{"compound": "Cu6InGe", "space_group": "P4/mmm", "method": "r2SCAN", "total magnetic moment [μB/formula unit]": 0.00}
{"compound": "Cs6MnGe2O8", "space_group": "P-1", "method": "PBE+U", "remark": "another spin order may be lower", "total magnetic moment [μB/formula unit]": 5.00}
{"compound": "aluminium thiophosphate (AlPS4)", "space_group": "P-42c", "method": "r2SCAN+rVV10", "total magnetic moment [μB/formula unit]": 0.00}
{"compound": "ReTeS", "space_group": "F-43m", "method": "r2SCAN+rVV10", "total magnetic moment [μB/formula unit]": 0.00}